Simulation summary

CsK2Sc(PO4)2 (P-3m1) was studied in r²SCAN, where its elastic tensor component C11 equals 168 GPa, its elastic tensor component C12 equals 48.5 GPa, its elastic tensor component C13 equals 44.2 GPa, its elastic tensor component C33 equals 70.7 GPa, its elastic tensor component C44 equals 36.8 GPa and its elastic tensor component C14 equals -9.9 GPa.